According to DFT (r2SCAN), MgLaSi$_2$ (I4$_1$/amd, #141) has a net moment of 0.0 μB/atom. At the hybrid DFT (HSE06) level, cesium dibromoiodide (R$\bar{3}$m, #166) shows a calculated least direct gap of 3.12 eV. At the r2SCAN+rVV10 level, La3Ac3B2N7 (Cm) shows a density of 8.06 g/cm³, an energy above competing phases of 1 meV/atom, a cohesive energy of 6.20 eV/atom and a states at Fermi level of 0.08 per eV per atom. According to DFT (PBEsol), EuSe (Fm-3m) (remark: doubtful) has a density of states within about 0.4 eV of the Fermi level of 0.906 states/eV per atom and a spin polarisation near the Fermi level of 81.23 %.